Formula	Symmetry	Method	Calculated band gap [eV]
Hg$_{4}$SeTe$_{3}$	Amm2	MS2	0.00
Nb$_{4}$Au$_{2}$TlCN	R3m	r²SCAN	0.00
Bi$_{2}$PaMoO$_{8}$ (bismuth protactinium molybdenum oxide)	Cmmm	HSE06	1.86
TaNbSe$_{4}$ (tantalum niobium selenide)	P$\bar{6}$m2	HSE06	0.00